Computed values

According to DFT-r2SCAN, monoclinic HgAg2SiSe2Te2 [Cm] (Cm ordering, 50% unlike pairs) has a volume of 28.6 Å^3/atom.

At the DFT-r2SCAN level, antiperovskite InSc3N shows a pressure coefficient of the highest-frequency mode of 8.4 cm-1/GPa, a mode gamma of the highest-energy phonon of 1.99, a smallest Gruneisen parameter of phonon modes at 50 cm-1 and above of 0.9 and a K of 113 GPa.

According to r2SCAN with HSE06 band edges, O substituting for N in α-P3N5 [C2/c] (Wyckoff site 8f, x = 0.13, y = 0.36, z = 0.19) has a photoluminescence linewidth at room temperature for recombination of a valence-band hole with the defect in charge state -1 of 0.81 eV.

According to HSEsol, orthorhombic YInPb2O7 (yttrium indium lead oxide) [Imma] has a computed bandgap energy of 1.39 eV.

At the DFT-r2SCAN level, the (112) surface of Ti5N2 [C2/c] shows a work function Φ of 4.07 eV.

According to DD-RSH-CAM with spin-orbit coupling, orthorhombic CuLa3O2S3 [Pnma] (at the r²SCAN equilibrium geometry) has a computed bandgap energy of 2.15 eV.

According to DFT-r2SCAN, a neutral Al vacancy (next to 3 As and 3 P) in GaAl6P3As4 [P-1] (28-atom cell) has a mean outward displacement of first-shell atoms from the defect site of 0.111 Å and a max. displacement of host atoms of 0.233 Å.

According to DFT-r2SCAN, tetragonal RuTi3CN3 [P4mm] has a mass per unit volume of 6.360 g/cc, a mean nearest-neighbor separation of 2.051 Å, a lattice constant a of 3.035 Å, a c-axis lattice parameter of 8.467 Å and a mean distance d_avg of the 6 nearest atoms from the Ru site of 2.152 Å.

At the DFT-PBEsol level, monoclinic Zn2Cr3O8 (zinc chromium oxide) [C2/m] shows a N(E) within ~0.4 eV of E_F of 0.492 states/eV per atom, a spin polarisation in the vicinity of the Fermi level of 99.99 % and a highest spin magnetic moment among all atomic sites of 1.861 μB.

According to DFT-r2SCAN, orthorhombic AcAm3N4 (actinium americium nitride) [Cmmm] has a volume of 16.8 Å^3/atom.

At the DFT-r2SCAN level, YZr3Fe8 [R3m] shows a 4d-projected electron count per Y site in the occupied bands of 2.5, an occupied Y 4d band center relative to the Fermi level of -2.24 eV, a 4d-projected electron count per Zr site in the occupied bands of 3.1, an occupied Zr 4d band center relative to the Fermi level of -2.25 eV, a 3d-projected electron count per Fe site in the occupied bands of 6.7 and an occupied Fe 3d band center relative to the Fermi level of -2.48 eV.

At the HSE06 with spin–orbit coupling level, valence-band holes in rhombohedral MgAl10O16 (magnesium aluminum oxide) [R3m] (remark: The holes are so heavy that they may hop rather than move in bands, which the calculation assumes) shows a highest power factor normalised by the relaxation time at room temperature of 11 ×10¹⁰ W/(m K² s), a highest power factor normalised by the relaxation time at 600 K of 10 ×10¹⁰ W/(m K² s) and a highest power factor normalised by the relaxation time at 900 K of 11 ×10¹⁰ W/(m K² s).

At the r2SCAN with spin–orbit coupling level, hexagonal Mn2Si (manganese silicide) [P63/mmc] shows a MCA constant of 1.51 MJ/m³, a magnetic anisotropy energy (MAE) of 0.18 meV per magnetic atom, a magnetocrystalline anisotropy field μ₀H_A of 2.0 T, a magnetic hardness parameter of 0.74, a BH_max limit of 682 kJ/m³ and a μ₀M_spin of 1.85 T.

At the r2SCAN+rVV10 level, silver aluminum telluride (110) on a tetragonal germanium dioxide (100) substrate shows an ideal work of separation of 0.59 J/m², a d_min (film–substrate) of 1.82 Å and an interface dipole (ID) of -0.89 eV.

At the DFT-r2SCAN level, orthorhombic Zn2Ni2SrBaSi2Ge2 [C222] ((1+1) SL) shows a N(E) within ~0.4 eV of E_F of 0.338 states/eV per atom.

According to r2SCAN with spin–orbit coupling, tetragonal VPt9Sn2 intermetallic [P4/mmm] has a magnetic anisotropy energy (MAE) of 1.2 meV per magnetic atom and a μ₀M_spin of 0.08 T.